DFT results

| Formula | Space group | Method | Result |
|---|---|---|---|
| Al15N16O16SbZn16 | No. 8 | r2SCANh | unit cell volume (Z = 2) 1426 Å³; volume per atom 11.14 Å³ |
| TaW5Nb2 | I4/mmm | SCAN+rVV10 | cell volume V 259.8 Å³; number of formula units Z 2 |
| ordered In0.5Al0.5Au | No. 123 | AM05 | conventional cell volume 73.26 Å³; number of atoms in the cell 4; volume per atom 18.31 Å³ |
| C7GeSi6Sn2 | No. 156 | DFT-PBEsol | volume of the conventional unit cell 203.3 Å³; number of formula units Z 1; volume per atom 12.71 Å³ |
| BBeIr2Lu | No. 123 | DFT-r2SCAN | unit cell volume 142.6 Å³; number of formula units Z 2 |
| Pd2SnU2 | No. 127 | DFT-PBEsol | unit-cell volume 210.6 Å³; number of formula units Z 2 |
| Mo5Rh2Ta | No. 115 | MACE-MPA-0 (machine-learned potential) | cell volume V (8 atoms) 125.3 Å³ |
| CdZnSe2 | P3m1 | MACE-MPA-0 (machine-learned potential) | unit cell volume 107.5 Å³; number of formula units Z 1 |
| Cd4MgSe5 | No. 119 | vdW-DF-cx | unit cell volume 568.4 Å³; number of formula units Z 2 |
| CsHO4S | No. 4 | DFT-r2SCAN | unit cell volume (Z = 2) 229.9 Å³; volume per atom 16.42 Å³ |
| chalcopyrite As2CdSn | - | r2SCAN+rVV10 | conventional cell volume 447.5 Å³; number of formula units Z 4 |
| BGa3Sb4 | No. 156 | PET-MAD-S 1.6 (machine-learned potential) | unit cell volume (Z = 1) 208.3 Å³; volume per atom 26.04 Å³ |